Calculations on C14H12O8S4 (space group P-1) with r2SCAN+rVV10 yield an energy above hull of 278 meV/atom, a cohesive energy of 4.84 eV/atom and a density of 1.76 g/cm³.
With r2SCAN+rVV10, we obtain for C4H14Cl2NO8Sm (space group P21) a hole mass (along b) of 3.9 m_e and a hole mass (at 10° from [10−1]) of 19 m_e.
Calculations on Sr2ScPt4Ge3 (space group P-4m2) with DFT-r2SCAN yield a shear modulus of 31.9 GPa, a Young's modulus of 87.0 GPa, a Poisson ratio of 0.36, a density of 10 g/cm³, a hydrostatic bulk modulus of 105 GPa and a universal anisotropy index of 0.85.
Calculations on Sc3HfIn4 (space group Pmma) with DFT-r2SCAN yield a resistivity times mean free path along worst axis of 31.9 ×10⁻¹⁶ Ω m² and a spin polarisation of current of -26 %.
Calculations on SbOBr (space group P4/nmm) ((001)-plane biaxial strain: +1.5%) with rev-vdW-DF2 yield a volume of 20.2 Å³ per atom.
With DFT-r2SCAN, we obtain for Li2Si3O7 (space group Pbcm) (T = 300 K) a frequency below which heat is carried in 100 nm grains (50%) of 138 cm-1 and a frequency below which heat is carried in 100 nm grains (90%) of 365 cm-1.
Calculations on the (110) surface of Ge2STe (space group P21/m) (6.6 Å film) with DFT-HSE06 yield a surface electron affinity of 3.73 eV.
Calculations on SrS3 (space group P-421m) with DFT-r2SCAN (remark: signs depend on the cell's orientation) yield an ions' part of the Pockels coefficient (r41) of 0.57 pm/V and an ions' part of the Pockels coefficient (r63) of 0.51 pm/V.
With r2SCAN with HSE06 band edges, we obtain for a ScB12/AlN(10-10) stack (remark: this method failed its lab check) an electron barrier of 2.36 eV and a hole barrier of 3.25 eV.
Calculations on HfPdZn4 (space group P6/mmm) with DFT-r2SCAN (remark: metallic, and in good metals electrons carry most of the heat) yield an electronic thermal conductivity by Wiedemann Franz at 300 K of 41 W/(m K), a bulk over shear modulus of 2.24, a longitudinal sound speed of 4.56 km/s, a transverse sound speed of 2.41 km/s, a mean sound speed of 2.70 km/s, a Debye temperature of 324 K and a minimum lattice thermal conductivity of 0.85 W/(m K).
With DFT-r2SCAN, we obtain for YIrSi (space group Pnma) a percent change of axes for 1 percent of volume (a) of 0.31, a percent change of axes for 1 percent of volume (b) of 0.28 and a percent change of axes for 1 percent of volume (c) of 0.40.
Calculations on Hf5AlPb2 (space group I4/mcm) with optB88-vdW yield a density of states within about 0.4 eV of the Fermi level of 0.838 states/eV per atom.
Calculations on CsTlCO3 (space group C2/m) with DFT-r2SCAN yield a distance to the next valence band of 0.00 eV.
Calculations on ordered Hf0.25Zr0.75O2 (space group R-3m) with MACE-MPA-0 (machine-learned potential) yield a volume of 11.3 Å³ per atom.
With DFT-r2SCAN, we obtain for LaNi2Al (space group Pmmn) a mean Bader basin volume (La) of 23.3 Å³, a mean Bader basin volume (Ni) of 20.0 Å³ and a mean Bader basin volume (Al) of 10.7 Å³.
Calculations on CaK2Se2 (space group P-3m1) (+1.6% biaxial strain in the (10-10) plane, other dimensions held) with DFT-PBEsol yield a mean electron mass of 0.24 electron masses.